Calculated properties

- ZrAuSn2 (P4/mmm, #123): r2SCAN energy above hull 129 meV/atom, cohesive energy 4.21 eV/atom, states at Fermi level 0.47 per eV per atom, unenhanced Sommerfeld coefficient 4.44 mJ/(mol K²), density 10.27 g/cm³, formation energy with spin-orbit coupling -0.308 eV/atom
- La3Rh3Ga8 (C2/m, #12): r2SCAN energy above hull 77 meV/atom, cohesive energy 4.39 eV/atom, states at Fermi level 0.33 per eV per atom, unenhanced Sommerfeld coefficient 10.8 mJ/(mol K²), density 7.92 g/cm³